{"formula": "Na₂TaNbO₆", "sg": "R3, rhombohedral", "xc": "DFT (PBE)", "cell volume V (hexagonal axes) [Å³]": 368.0, "number of formula units Z": 3, "volume per atom [Å³]": 12.27}
{"formula": "Sr2CdPuO6", "sg": "P21/c", "xc": "r2SCAN+U", "cell volume V (Z = 2) [Å³]": 295.2}
{"formula": "Sn₂Sb₂Se₅", "sg": "P3̄m1, trigonal", "xc": "optB86b-vdW", "cell volume V (Z = 1) [Å³]": 244.0}
{"formula": "Ba₃SiSe", "sg": "P3m1, trigonal", "xc": "vdW-DF-cx", "cell volume V (Z = 1) [Å³]": 189.0}
{"formula": "ZnPbSn₄N₂", "sg": "P6̄m2, hexagonal", "xc": "r2SCAN+rVV10", "cell volume V [Å³]": 163.3, "number of atoms in the cell": 8}
{"formula": "In₄SnSb", "sg": "P4/mmm, tetragonal", "xc": "PET-OMat-S (machine-learned potential)", "cell volume V (Z = 1) [Å³]": 168.7}
{"formula": "KH₂N", "sg": "Cm, monoclinic", "xc": "r2SCAN meta-GGA", "cell volume V (Z = 2) [Å³]": 109.1, "volume per atom [Å³]": 13.63}
{"formula": "U₂NiSb₄", "sg": "P4̄m2, tetragonal", "xc": "r2SCAN meta-GGA", "cell volume V [Å³]": 175.5, "number of formula units Z": 1}
{"formula": "Mg₃HgFe₄P₁₆O₄₈", "sg": "P2, monoclinic", "xc": "r2SCAN+U", "cell volume V [Å³]": 880.6, "number of formula units Z": 1}
{"formula": "RuRh", "sg": "Pmma, orthorhombic", "xc": "BEEF-vdW", "cell volume V (4 atoms) [Å³]": 56.28, "volume per atom [Å³]": 14.07}
{"formula": "BaHfAu₂Ga₂", "sg": "P6̄m2, hexagonal", "xc": "PET-OMAD-S (machine-learned potential)", "cell volume V [Å³]": 133.7, "number of formula units Z": 1}
{"formula": "La₄FeSb₂S₁₀", "sg": "Pbcm, orthorhombic", "xc": "r2SCAN0", "cell volume V [Å³]": 1550, "number of atoms in the cell": 68}
{"formula": "WMoS₂Se₂", "sg": "P6̄m2, hexagonal", "xc": "PBE+D3(BJ)", "cell volume V [Å³]": 111.0, "number of formula units Z": 1}
{"formula": "SnGeSi₆O₁₆", "sg": "Fmmm, orthorhombic", "xc": "SevenNet-l3i5 (machine-learned potential)", "cell volume V [Å³]": 843.7, "number of formula units Z": 4, "volume per atom [Å³]": 8.788}
{"formula": "K₂RbScCl₆", "sg": "Fm3̄m, cubic", "xc": "DFT (PBE)", "cell volume V [Å³]": 1380, "number of formula units Z": 4, "volume per atom [Å³]": 34.49}
{"formula": "Ni₅GeSn", "sg": "P4/mmm, tetragonal", "xc": "TM", "cell volume V [Å³]": 89.91, "number of atoms in the cell": 7, "volume per atom [Å³]": 12.84}
{"formula": "In₂BiP", "sg": "I4̄2d, tetragonal", "xc": "r2SCAN+rVV10", "cell volume V [Å³]": 495.7, "number of formula units Z": 4}
{"formula": "K₂AgTlF₆", "sg": "Fm3̄m, cubic", "xc": "PET-OMat-S (machine-learned potential)", "cell volume V [Å³]": 759.6, "number of atoms in the cell": 40}
{"formula": "B2 TiRu", "sg": "Pm-3m", "xc": "DFT (PBEsol)", "cell volume V (2 atoms) [Å³]": 28.24, "volume per atom [Å³]": 14.12}
{"formula": "Mg₂Zn₄S₅Se", "sg": "Pmm2, orthorhombic", "xc": "r2SCAN+SOC", "cell volume V [Å³]": 205.8, "number of atoms in the cell": 12}
{"formula": "Tl₃MoCl₅", "sg": "C2, monoclinic", "xc": "r2SCAN+U+rVV10", "cell volume V (36 atoms) [Å³]": 1045}
{"formula": "CaBeZnTe₃", "sg": "P3m1, trigonal", "xc": "HSE12s", "cell volume V (6 atoms) [Å³]": 185.0}
{"formula": "In₅N₃As₂", "sg": "R3̄m, rhombohedral", "xc": "PET-OMat-S (machine-learned potential)", "cell volume V (hexagonal axes, Z = 3) [Å³]": 511.6, "volume per atom [Å³]": 17.05}
{"formula": "copper", "xc": "BLYP", "cell volume V [Å³]": 50.44, "number of atoms in the cell": 4, "volume per atom [Å³]": 12.61}